Computed values

crystal	space group	method	remark	result
MgNi5As2	Immm, orthorhombic	DFT (PBEsol)	-	volume of the conventional unit cell 208.2 Å³; number of atoms in the cell 16
MgZnO2	R-3m, rhombohedral	DFT (PBEsol)	-	unit cell volume (hexagonal axes, 12 atoms) 114.5 Å³
PtRuNi2Si2	P4mm	rev-vdW-DF2	-	unit cell volume 74.93 Å³; number of formula units Z 1
Pa3Ru2RhGa3	P-62m, hexagonal	r2SCAN meta-GGA	-	unit cell volume 168.2 Å³; number of atoms in the cell 9
V6N2O	P-31m	DFT (PBEsol)	-	volume of the conventional unit cell (Z = 1) 92.80 Å³
HfTiO4	P2/c	r2SCAN meta-GGA	-	unit-cell volume (12 atoms) 152.4 Å³
wurtzite InN	-	DFT (PBE)	-	unit cell volume 65.25 Å³; number of formula units Z 2
K3SbNb2O9	P4/mmm	DFT (PBE)	-	volume of the unit cell 195.3 Å³; number of atoms in the cell 15
CdTi2C	Cm, monoclinic	DFT (PBEsol)	-	volume of the conventional unit cell (Z = 2) 116.6 Å³
Ta7Nb	I4/mmm, tetragonal	MACE-MPA-0 (machine-learned potential)	-	unit cell volume 292.7 Å³; number of atoms in the cell 16
orthorhombic epsilon-Ga2O3	-	HSE06 hybrid DFT	-	unit-cell volume (40 atoms) 406.4 Å³; volume per atom 10.16 Å³
Ta2PdSe6	Cc, monoclinic	r²SCAN+rVV10	-	unit cell volume 1658 Å³; number of formula units Z 8
MoW2Re	Ama2, orthorhombic	RPBE	-	cell volume V (Z = 4) 258.4 Å³; volume per atom 16.15 Å³
LaMnSbO6	P312, trigonal	MACE-MPA-0 (machine-learned potential)	-	unit cell volume (Z = 1) 121.3 Å³
Rb2PdCl2FBr	Amm2, orthorhombic	HSE06 hybrid DFT	-	conventional cell volume 436.2 Å³; number of formula units Z 2
SrMg2PtIn	I4mm, tetragonal	DFT (PBEsol)	-	cell volume V 242.1 Å³; number of atoms in the cell 10; volume per atom 24.21 Å³
rock-salt InSe	-	optB88-vdW	-	unit cell volume 207.7 Å³; number of formula units Z 4; volume per atom 25.96 Å³
InAl2As3	I-4m2, tetragonal	HSE06 hybrid DFT	-	unit cell volume 294.8 Å³; number of formula units Z 2
BiMn2O5	Pbam	optB88-vdW	-	cell volume 372.5 Å³; number of formula units Z 4
La2Sc2FeRh	Pnma, orthorhombic	DFT (PBE)	-	unit-cell volume (Z = 4) 559.7 Å³
YMnW2O8	P-1, triclinic	r²SCAN+U	-	unit cell volume (Z = 2) 291.6 Å³
Cr3CN	Cmcm	r2SCAN meta-GGA	-	conventional cell volume (Z = 4) 190.4 Å³
Cd3ZnTe2S2	Cmm2, orthorhombic	DFT-LDA	-	unit-cell volume 422.2 Å³; number of atoms in the cell 16
BaIn2Te4	P4/nbm, tetragonal	DFT (PBEsol)	-	unit cell volume 507.3 Å³; number of formula units Z 2
Fe2(SeO3)3	P63/m, hexagonal	PBE+D3	D3 may have made this false	conventional cell volume 401.5 Å³; number of atoms in the cell 28
LiSn2As2	R-3m, rhombohedral	DFT-LDA	-	unit cell volume (hexagonal axes) 337.3 Å³; number of formula units Z 3
C20H14N2S6	P21/c, monoclinic	rVV10	-	cell volume (84 atoms) 973.6 Å³
Mn3Fe2Pt	P3m1, trigonal	DFT (PBEsol)	not the ground state; doubtful	unit cell volume (6 atoms) 68.01 Å³
InTiVI6	C2, monoclinic	r²SCAN+U+rVV10	-	cell volume V (18 atoms) 678.8 Å³
RbGaGeBr6	P312, trigonal	r2SCAN meta-GGA	-	volume of the conventional unit cell 320.9 Å³; number of atoms in the cell 9; volume per atom 35.65 Å³
Pd2SnAs	P21/c, monoclinic	r2SCAN meta-GGA	-	unit cell volume 294.4 Å³; number of formula units Z 4
C2HgN2Se2	P21/c, monoclinic	BEEF-vdW	-	unit cell volume 356.0 Å³; number of atoms in the cell 14